Simulation summary

crystal	symmetry	case	method	remark	result
ZnAl10O16	R3m, No. 160	at 300 K	r2SCAN	-	frequency below which heat is carried in 100 nm grains (50%) 135 cm-1; frequency below which heat is carried in 100 nm grains (90%) 299 cm-1
La4BiSb2Se	P2/m, No. 10	-	r2SCAN+rVV10	-	elastic constant (C46) 20.1 GPa
ordered Rb1.5Na0.5FeCl4	C2/m, No. 12	-	r2SCAN+U+rVV10	-	distance to the next valence band of its spin 0.01 eV
Zn2VSe4	I-4, No. 82	-	MACE-MPA-0 (machine-learned potential)	-	lowest optical phonon at the zone centre (negative if imaginary) 62.70 cm⁻¹
YFeSi	P4/nmm, No. 129	gap: HSE06, wavelength: 365, period: 100, width: 30, height: 150	r2SCAN, with independent particles	-	film's refractive index n at 365 nm 2.48; film's extinction coefficient k at 365 nm 1.53
crystalline Ir3Ru gate electrode on a-ZrO2, interfacial oxygen 4.5 nm⁻²	-	-	r2SCAN	a learned potential made the glass; this method failed its lab check	effective work function 5.458 eV
barium manganese arsenide	I4/mmm, No. 139	-	r2SCAN	-	distance to the next valence band of its spin 0.09 eV
GaSb–Mg0.375Cd0.625Se heterointerface on a (110) GaSb substrate	-	-	HSE06+SOC	this method failed a lab check: barrier for electrons	electron barrier from the first layer into the second -0.409 eV
Al0.25In0.75As–In0.8125Ga0.1875As0.6875P0.3125 heterointerface on a (110) InP substrate	-	-	HSE06+SOC	-	electron barrier from the first layer into the second -0.173 eV; hole barrier from the first layer into the second 0.026 eV; calculated first layer's gap 0.900 eV; calculated second layer's gap 0.753 eV
Ba3ZrOs2O9	P6_3/mmc, No. 194	-	r2SCAN	-	states at Fermi level with spin-orbit coupling 0.30 per eV per atom
K2NaBP2	C2/m, No. 12	free carriers (electrons)	HSE06+SOC	-	Seebeck coefficient at 900 K (doping 1e+18 per cm³) -746 μV/K; Seebeck coefficient at 900 K (doping 1e+19 per cm³) -547 μV/K; Seebeck coefficient at 900 K (doping 1e+20 per cm³) -349 μV/K; Seebeck coefficient at 900 K (doping 1e+21 per cm³) -156 μV/K
K2UPuSe4	P2/m, No. 10	-	r2SCAN+rVV10	-	formation energy -1.74 eV per atom
ordered LiIn0.5Al0.5Se0.75S1.25	P1, No. 1	-	HSE06	-	calculated smallest direct gap 3.676 eV
Ruddlesden-Popper Sr2HfO4	-	Sr-site Li (LiSr)	r2SCAN with HSE06 band edges	The perfect crystal gains by a distortion that a defect or a carrier set off in another calculation, so it is probably unstable at 0 K, and these numbers are for the undistorted form	unpaired electrons (charge +1) 0.00; unpaired electrons (charge 0) 1; unpaired electrons (charge -1) 0.00
LaBiRu2O7	Imma, No. 74	-	r2SCAN	has imaginary modes	most imaginary phonon frequency -56 cm-1
ZnO0.073Se0.927	F-43m, No. 216	randomly mixed alloy	r2SCAN	-	mean nearest neighbour distances (Zn–Se) 2.45 Å; mean nearest neighbour distances (Zn–O) 2.06 Å